{"compound": "Sr2AuZn3Ge4", "space_group": "P-4m2", "method": "DFT-r2SCAN", "volume-normalized absorption cross section of a small nanosphere in water (400–700 nm) [μm²/μm³]": 15, "volume-normalized absorption cross section of a small nanosphere in water (700–1350 nm) [μm²/μm³]": 6.5}
{"compound": "SrNbO₃", "space_group": "Pnma, #62", "system": "interstitial nitrogen", "method": "DFT-r2SCAN", "ΔV on adding one N atom [Å3]": 2.5, "change in total magnetic moment of the cell on adding one N atom [μB]": 0.00}
{"compound": "NdGa₂ (0001) on AlSb (111)A, lattice match 4", "method": "r2SCAN+rVV10", "minimum distance across the interface d_min [Å]": 3.03, "interface dipole (ID) [eV]": -0.208}
{"compound": "CaIn₄Sn₄", "space_group": "I4/mmm, #139", "method": "DFT-r2SCAN", "ρ_calc [g/cm^3]": 6.62, "formation energy ΔEcp relative to the most competing phases [meV atom⁻¹]": 132, "E_coh [eV/atom]": 2.79, "N(EF) [per eV per atom]": 0.41}